According to DFT-PBEsol, rock-salt SrO in Fm-3m (+1.5% biaxial strain in the (001) plane) has a density ρ of 5.007 g/cm^3, an avg. NN distance r_NN of 2.542 Å, a shortest O–X distance (X in the first shell) of 2.542 Å, a distance from O to its farthest first-shell neighbor of 2.600 Å and a relative change in the (001) interplanar spacing of -0.765 %. Experimentally, unstrained SrO (rock-salt, Fm-3m) has a density of 5.1 g/cm³.